Computed values

| Crystal | Symmetry | Method | Remark | Result |
|---|---|---|---|---|
| orthorhombic bismuth tungstate | Pca2$_{1}$ | vdW-DF2 | - | volume of the conventional unit cell 554.8 Å³; number of formula units Z 4 |
| NbSiC$_{2}$ | P3m1 | PBE | - | volume of the conventional unit cell 99.28 Å³; number of formula units Z 2 |
| Nb$_{2}$TiSi$_{2}$ | P4/mbm | r2SCAN | - | volume of the conventional unit cell (10 atoms) 155.3 Å³ |
| VY$_{2}$AsO$_{8}$ | I$\bar{4}$m2 | SevenNet-0+D3(BJ) (machine-learned potential) | - | volume of the conventional unit cell (24 atoms) 323.1 Å³ |
| Heusler Co$_{2}$ZnGe | - | PBEsol | - | volume of the conventional unit cell (16 atoms) 182.0 Å³ |
| chromium(II,III) fluoride | C2/m | PBE | - | volume of the conventional unit cell (Z = 4) 410.2 Å³; volume per atom 14.65 Å³ |
| Sc5SbAs4 | I4/m | r2SCAN | - | volume of the conventional unit cell (20 atoms) 429.8 Å³ |
| RuPbSr$_{2}$O$_{6}$ | P4/mmm | SevenNet-0 (machine-learned potential) | - | volume of the conventional unit cell 145.8 Å³; number of atoms in the cell 10 |
| Ga$_{2}$PAs | Pmn2$_{1}$ | r2SCAN | - | volume of the conventional unit cell (8 atoms) 171.6 Å³ |
| TaScBa$_{2}$O$_{6}$ | P4/mmm | r2SCAN | - | volume of the conventional unit cell (10 atoms) 140.6 Å³; volume per atom 14.06 Å³ |
| AlB$_{4}$N$_{5}$ | R3m | PBEsol | - | volume of the conventional unit cell (hexagonal axes) 202.4 Å³; number of atoms in the cell 30 |
| Sn4SSeTe2 | Pm | PET-OMAD-S (machine-learned potential) | - | volume of the conventional unit cell 223.4 Å³; number of formula units Z 1 |
| Lu(OH)Br2 | P21/m | r2SCAN+D4 | - | volume of the conventional unit cell 195.1 Å³; number of atoms in the cell 10; volume per atom 19.51 Å³ |
| La$_{2}$MgO$_{4}$ | I4/mmm | MACE-MPA-0+D3(BJ) (machine-learned potential) | - | volume of the conventional unit cell 188.2 Å³; number of atoms in the cell 14 |
| perovskite MnTlO$_{3}$ | - | r2SCAN+U | - | volume of the conventional unit cell (Z = 4) 231.2 Å³ |
| ZrHfPb$_{2}$O$_{6}$ | Cm | r2SCAN | - | volume of the conventional unit cell 290.2 Å³; number of formula units Z 2; volume per atom 14.51 Å³ |
| Ta2Si3As | P3112 | r2SCAN | - | volume of the conventional unit cell 267.3 Å³; number of atoms in the cell 18 |
| Ba2CuAgF12 | C2/m | SevenNet-l3i5 (machine-learned potential) | doubtful | volume of the conventional unit cell 477.2 Å³; number of atoms in the cell 32; volume per atom 14.91 Å³ |
| Al$_{3}$Fe$_{2}$Mn$_{4}$Li$_{3}$ | P$\bar{3}$m1 | r2SCAN | - | volume of the conventional unit cell (Z = 1) 165.5 Å³ |
| NiCoFe$_{6}$B$_{8}$ | C2 | PBEsol | - | volume of the conventional unit cell (32 atoms) 248.2 Å³ |
| In2O3 | P63/mmc | MS-PBEl | - | volume of the conventional unit cell (Z = 2) 138.0 Å³ |
| Sn$_{2}$Sr | Cmcm | r2SCAN+rVV10 | - | volume of the conventional unit cell (12 atoms) 388.6 Å³; volume per atom 32.38 Å³ |
| Ni$_{2}$LaSi | R$\bar{3}$m | r2SCAN | - | volume of the conventional unit cell (hexagonal axes, Z = 3) 208.3 Å³; volume per atom 17.36 Å³ |
| BAl6P6As | R3m | HSE06 | - | volume of the conventional unit cell (hexagonal axes, 42 atoms) 823.8 Å³ |